At the DFT (r2SCAN) level, CuSbF6 (R-3) shows a cell volume (hexagonal axes) of 356.6 Å³ and a number of atoms in the cell of 24.